Calculated properties

Compound	Space group	Theory	Result
Sc$_{7}$Ge$_{2}$Te$_{2}$	Imm2	PBEsol	density 4.99 g/cm³; energy above competing phases 43 meV/atom; states at Fermi level 1.02 per eV per atom
Mn$_{2}$IBrCl$_{2}$	R3m	r²SCAN+U+rVV10	elastic constant (C11) 63.3 GPa; elastic constant (C12) 20.4 GPa; elastic constant (C13) 9.3 GPa; elastic constant (C33) 24.7 GPa; elastic constant (C44) 6.2 GPa; elastic constant (C14) -1.5 GPa